## Ti2TaGe6 in C222
AM05 results
electronic density of states near the Fermi level (within about 0.2 eV): 0.336 states/eV per atom

## Pt2InTe3 in P-3m1
r²SCAN+rVV10 results
L* value: 80
redness (a*): -1
b*: 0.00
C*: 1

## TiRh5In4 in P4/mmm
DFT-r2SCAN results
bare intraband plasma frequency ħω_p: 3.61 eV
lowest of the three principal unscreened plasma energies: 3.28 eV
energy of the lowest-lying plasmon: 13.81 eV
solar absorptivity of the opaque material: 46 %
T_lum (film thickness 10 nm): 29 %
spectral width of the indefinite-permittivity range: 0.00 eV

## NiSnO3 in R3c
r²SCAN+U results
largest local moment: 1.68 Bohr magnetons
net magnetization: 0.00 T
energy by which FM order is favored over the best competing order: -17 meV per magnetic atom

## CsAlP2S7 in C2
r²SCAN+rVV10 results
effective mass of electrons: 1.40 m_e

## Ti5Co2AgC5 in Pmma, double counting: fixed, bands: pbesol, kelvin: 600
PBEsol+DMFT at 600 K with a fixed double counting, paramagnetic results
calculated paramagnetic-phase band gap from dynamical mean-field theory: 0.0 eV
DMFT mass renormalization: 2.01
DMFT Sommerfeld coefficient per mole of formula units: 50.3 mJ/(mol K²)
largest long-lived local moment along one axis in paramagnetic DMFT: 0.77 Bohr magnetons
largest instantaneous local magnetic moment along one axis from DMFT: 1.57 Bohr magnetons

## Zr3Ni4Bi4 in I-42m
DFT-r2SCAN results
band-gap shift per unit pressure: 12.7 meV/GPa
calculated volume deformation potential of the band gap aV: -1.32 eV
calculated hydrostatic deformation potential of the lowest direct gap (dE/d ln V): -0.25 eV
modulus of hydrostatic compression: 104 GPa

## YZn4Ga2 (1 1 0) surface in Cmmm, 7.7-Å-thick slab
MGGAC results
calculated VBM–CBM gap: 0.00 eV